r2SCAN+rVV10 predicts that ClSTm [Pmmn] has an electric field gradient (EFG) Vzz at sulfur nuclei of 0.96 ×10²¹ V/m², a S-site field-gradient asymmetry parameter of 0.76, a magnitude of CQ(S) of 1.61 MHz, a highest S NQR frequency of 0.878 MHz, an electric field gradient (EFG) Vzz at chlorine nuclei of -3.90 ×10²¹ V/m² and a Cl-site field-gradient asymmetry parameter of 0.63.

r2SCAN meta-GGA predicts that AgS₂Sc [R3̄m] has a n(Ag 4d) per atom summed over filled states of 9.8, a VBM-referenced center of mass of the occupied Ag 4d partial DOS of -3.36 eV, a n(Sc 3d) per atom summed over filled states of 1.6, a n(S 3p) per atom summed over filled states of 4.9 and a VBM-referenced center of mass of the occupied S 3p partial DOS of -2.47 eV.

r2SCAN meta-GGA predicts that CaCo₂Si [R3̄m] has a 3d-projected local density of states at the Fermi level per eV per calcium atom of 0.14, a 3d-projected local density of states at the Fermi level per eV per cobalt atom of 0.31 and a 3p-projected local density of states at the Fermi level per eV per silicon atom of 0.34.

DFT (PBEsol) gives Na incorporated on the Ca sublattice in CaO₄Ru [I4₁/amd] (1-in-6 replacement) (remark: doubtful) a net spin magnetization integrated over the cell of 0.033 μ_B and a maximum local spin moment of 0.766 μ_B.

r2SCAN+rVV10 predicts that Cl₆InKPb [P3̄1c] has a VBM-referenced center of mass of the occupied In 5s partial DOS of -6.22 eV, a n(In 5p) per atom summed over filled states of 1.4, a n(Cl 3p) per atom summed over filled states of 5.5 and a VBM-referenced center of mass of the occupied Cl 3p partial DOS of -1.56 eV.

r2SCAN+rVV10 gives the interface between Os(0001) and CaO(001) (remark: this method failed a lab check: a work of adhesion's change between two substrates) a work of separation of 1.02 J/m^2, a W_adh (upper limit 2 × metal surface energy) of 1.02 J/m^2 and a θc of 136 degrees.

HSE06 hybrid DFT predicts that NaCoInF6 [P-31c] has a theoretical energy band gap of 4.38 eV.

r2SCAN meta-GGA gives BaNpO₈P₂ [C2/c] a convex hull distance ΔE_hull of 0.0 meV atom⁻¹, an atomization energy per atom of 6.06 eV atom⁻¹, a crystal density of 5.94 g cm⁻³ and a formation energy with SOC of -3.072 eV atom⁻¹.

HSE06 hybrid DFT gives InSb2Te4 [Cmcm] a theoretical energy band gap of 0.00 eV.

r2SCAN+rVV10 shifted to the HSE06 gap predicts that ordered CsLiTe₀.₅Se₀.₅ [P4mm] has a photon energy hν at the 1 per micron onset of direct absorption of 3.12 eV, a theoretical absorption onset energy minus bandgap of 0.03 eV, a photon energy hν at the 10 per micron onset of direct absorption of 4.00 eV, a direct-transition absorption coefficient α(589 nm) of 0.00 per μm and a theoretical maximum power conversion efficiency of a 0.5 μm thick solar cell from direct absorption of 2.9 %.

r2SCAN meta-GGA gives the (010) facet of InNaO₄Sn [Pmc2₁] a surface formation energy of 0.88 J/m^2.

r2SCAN+rVV10 gives melt-quenched amorphous B–C–H (40 at.% B, 55 at.% C and 5 at.% H, ρ = 2.449 g/cm³) (remark: a learned potential made the glass; this method failed its lab check; its conductivities tend to be low) an Allen–Feldman (AF) thermal conductivity at T = 300 K of 1.75 W m⁻¹ K⁻¹ and an α(300 K) of 0.772 mm²/s.

HSE06 hybrid DFT gives Mn₃O₂₄P₆Sb [R3] a theoretical energy band gap of 0.19 eV.

r2SCAN meta-GGA predicts that MnNiZn₂ [Fm3̄m] has an imaginary part of the interband dielectric function at 0.5 eV of 9.5, an imaginary part of the interband dielectric function at 0.75 eV of 7.2, an imaginary part of the interband dielectric function at 1 eV of 8.5, an imaginary part of the interband dielectric function at 1.25 eV of 9.1, an imaginary part of the interband dielectric function at 1.5 eV of 10 and an imaginary part of the interband dielectric function at 2 eV of 11.

r2SCAN meta-GGA predicts that the (010) facet of BaLaS₄Sc₂Se₂Tl [Cc] has a surface formation energy of 0.46 J/m^2.

r2SCAN+rVV10 gives BrCl₄Tl [C2/c] a convex hull distance ΔE_hull of 43 meV atom⁻¹, an atomization energy per atom of 2.14 eV atom⁻¹, a crystal density of 3.61 g cm⁻³ and a formation energy with SOC of -0.612 eV atom⁻¹.

r2SCAN meta-GGA gives LaPd₅Sn₂ [Immm] a mean atoms-in-molecules (AIM) basin volume for La of 22.5 Å^3, a mean atoms-in-molecules (AIM) basin volume for Pd of 19.5 Å^3 and a mean atoms-in-molecules (AIM) basin volume for Sn of 19.2 Å^3.

r2SCAN + SOC gives Rb2NaPaTe4 [P2/m] a spin splitting of the valence band of 0.00 meV, a valence-band spin-splitting coefficient α of 0.00 eV Å, a CB spin splitting of 0.00 meV and a spin-splitting parameter α of the conduction band of 0.00 eV Å.

r2SCAN meta-GGA predicts that BaPd4In6 [I-42m] has a reflectance at 450 nm of 59 %, a reflectance at 550 nm of 61 %, a reflectance at 633 nm of 60 % and a reflectance at 650 nm of 58 %.

HSE06 + SOC predicts that electrons in Zn2In2S5 [R3m] has a Seebeck coefficient at 900 K and a carrier concentration of 1e+18 cm⁻³ of -420 uV/K, a Seebeck coefficient at 900 K and a carrier concentration of 1e+19 cm⁻³ of -250 uV/K and a Seebeck coefficient at 900 K and a carrier concentration of 1e+20 cm⁻³ of -95 uV/K.

r2SCAN + SOC gives conduction electrons in AlAs₂Na₃ [Ibam] a maximum power factor per unit relaxation time (PF/τ) for Seebeck magnitudes ≥ 100 μV/K at 300 K of 1.9 ×10¹⁰ W/(m K² s) and a maximum power factor per unit relaxation time (PF/τ) for Seebeck magnitudes ≥ 100 μV/K at 600 K of 19 ×10¹⁰ W/(m K² s).

r2SCAN+rVV10 predicts that Ag₅AsSe₄ [P1] has a mean atomic volume of 22.2 Å^3/atom.

r2SCAN meta-GGA gives AgGaZn₂ [R3m] a dip position in the reflection spectrum of 660 nm and a R at the reflectance dip of 77 %.

r2SCAN meta-GGA gives Co₃Se₄V [P4̄3m] (remark: without LO-TO splitting) an ω_max(Γ) of 358 cm⁻¹.

r2SCAN meta-GGA gives Hg₆S₂Se₃Te [Pm] (remark: doubtful) a formation energy from the elements of -0.20 eV atom⁻¹.

r2SCAN+rVV10 predicts that Cl₆HIrK [P1] has a convex hull distance ΔE_hull of 44 meV atom⁻¹, an atomization energy per atom of 3.10 eV atom⁻¹, a crystal density of 3.39 g cm⁻³, a formation energy with SOC of -1.032 eV atom⁻¹ and an E_coh with spin-orbit coupling of 3.01 eV atom⁻¹.

r2SCAN meta-GGA predicts that GaO [Imm2] has an εs of 7.6.

r2SCAN+rVV10 predicts that Te substituting for Br in a sheet of YFBr2 (1 in 18) has a valence band maximum below the vacuum level of 6.74 eV.

r2SCAN meta-GGA gives Ba5Re3O15Br [P63cm] an ωLO,max of 945 cm⁻¹.

r2SCAN meta-GGA predicts that Cu₂Ga₂Sc [P4/nmm] has a reflectance at 450 nm of 45 %, a reflectance at 550 nm of 45 %, a reflectance at 633 nm of 52 % and a reflectance at 650 nm of 53 %.

HSE06 hybrid DFT predicts that CoCuIrRh [P3m1] has a theoretical energy band gap of 0.00 eV.

r2SCAN meta-GGA gives GaHf₆Zn [P4/mmm] a n(Ga 4p) per atom summed over filled states of 2.5 and a mean energy of the filled gallium 4p states measured from the Fermi level of -2.69 eV.